compound, space group, functional, result
Sc2NO, R-3m, MS2, cell volume (hexagonal axes) 135.2 Å³; number of formula units Z 3
niobium monotelluride, P63/mmc, r2SCAN+SOC, cell volume (4 atoms) 87.33 Å³
YScInAlN4, Pm, PET-MAD-S 1.6 (machine-learned potential), cell volume (Z = 2) 186.8 Å³; volume per atom 11.68 Å³
CaMg2NSb, P4/mmm, MS2, cell volume (Z = 1) 92.11 Å³